| formula | space group | functional | AFQMC atomization energy per atom [eV atom⁻¹] | correlation share of E$_{coh}$ [%] |
|---|---|---|---|---|
| CrVO4-type InPO4 | Cmcm | AFQMC on cohesion (with the RPA's size correction) | 5.11 | 39.1 |
| MgSc$_2$O$_4$ (magnesium scandium oxide) | Fd$\bar{3}$m, #227 | AFQMC on cohesion (with the RPA's size correction) | 6.54 | 30 |
| Rb$_2$CaCl$_4$ (rubidium calcium chloride) | I4/mmm, #139 | AFQMC on cohesion (with the RPA's size correction) | 3.734 | 23 |